Computed values

## barium vanadium nitride Ba3V2N4 (Imma)
r2SCAN results
Ba 5p orbital occupancy per atom: 6.0
mean energy of the filled barium 5p states measured from the Fermi level: -14.22 eV
V 3d orbital occupancy per atom: 3.3
mean energy of the filled vanadium 3d states measured from the Fermi level: -4.07 eV
N 2p orbital occupancy per atom: 4.2
mean energy of the filled nitrogen 2p states measured from the Fermi level: -4.39 eV

## AgCu2PSe4 (I-42m), Ag vacancy, growth conditions giving the lowest defect formation energy
r²SCAN with HSE06 band edges results
defect formation energy of the 0 charge state for EF at the valence band edge: 0.33 eV
defect formation energy of the -1 charge state for EF at the valence band edge: 0.37 eV

## silver scandium sulfide AgScS2 (P-3m1)
r2SCAN results
average vibrational frequency of the silver atoms: 55 cm^-1
average vibrational frequency of the scandium atoms: 205 cm^-1
average vibrational frequency of the sulfur atoms: 230 cm^-1

## GdAtCl2 (C2/m)
r²SCAN+rVV10 results
Gd 5d orbital occupancy per atom: 1.7
Gd 4f orbital occupancy per atom: 7.1
DOS-weighted average of E − E_VBM over occupied Gd 4f states: -4.43 eV
At 6p orbital occupancy per atom: 5.2
DOS-weighted average of E − E_VBM over occupied At 6p states: -0.79 eV
Cl 3p orbital occupancy per atom: 5.4

## Sr4SbPBr2 (P2/m)
HSE06 results
calculated Eg (direct): 1.59 eV
calculated Eg (with SOC): 1.53 eV
calculated minimum direct band gap with spin-orbit coupling: 1.53 eV

## Cu3In2(PO4)4 (P21/c)
HSE06 results
largest magnitude of the magnetisation integrated over one Cu-centred atomic sphere: 0.78 Bohr magnetons

## barium tin sulfide Ba2SnS4 (Ama2), (010) slab, terminated by half a plane of Ba over S, from the bulk band edges
HSE06 results
surface electron affinity (EA): 1.4 eV

## Ti2MoP2 (P4/mbm)
r2SCAN results
real dielectric function ε1(633 nm): -3.7
imaginary part of the dielectric function at 633 nm: 20

## rubidium gadolinium copper sulfide RbGd2CuS4 (Cmcm)
r2SCAN results
effective hole mass parallel to a: 0.67 m₀
hole effective mass along the c axis: 2.4 m₀
mh* (∥ b): 9.5 m₀

## scandium silver nitride Sc3AgN (I4/mcm)
r2SCAN results
imaginary part of the interband dielectric function at 3 eV: 9.7
imaginary part of the interband dielectric function at 5 eV: 7.2

## rubidium mercury oxide Rb6HgO2 (P-31m)
r²SCAN+rVV10 results
CIELAB lightness: 46
CIELAB red-green coordinate a*: -5
CIE b*: 21
colour coordinate C* (CIELAB): 21

## calcium palladium aluminum silicide CaPdAlSi2 (I-4m2), +1.2% equibiaxial strain in (100)
SevenNet-l3i5 (machine-learned potential) results
cell volume per atom: 18 Å³/atom